| Formula | Space group | Theory | Remark | E_f [eV atom⁻¹] |
|---|---|---|---|---|
| In2Ba2O5 | P21/c, no. 14 | r²SCAN | - | -2.17 |
| Sn3GeSe4 | Pmn21 | r²SCAN+rVV10 | - | -0.36 |
| Pd6Se | R-3m, no. 166 | mBEEF | - | -0.02 |
| InLaTeO6 | P312, no. 149 | r²SCAN | - | -2.15 |
| NiHfGe | Pnma, no. 62 | PBEsol | - | -0.81 |
| Bi2CeCs2Se6 | C2/m, no. 12 | r²SCAN+rVV10 | - | -1.18 |
| Au3AgRb2I8 | C2/c, no. 15 | r²SCAN+rVV10 | - | -0.59 |
| Ga2HgTe2Se2 | P1, no. 1 | PET-OMAD-S (machine-learned potential) | - | -0.37 |
| CrSbSe4 | C2/m, no. 12 | r²SCAN+rVV10 | - | -0.47 |
| ZnAg2Cd3 | Cmmm, no. 65 | MACE-MPA-0 (machine-learned potential) | - | -0.02 |
| Ga4Co8Nb3Ta | Pm-3m, no. 221 | BEEF-vdW | doubtful: it includes the strain energy of another functional's geometry | -0.31 |
| OsScGe | P-62m, no. 189 | PBEsol | - | -0.67 |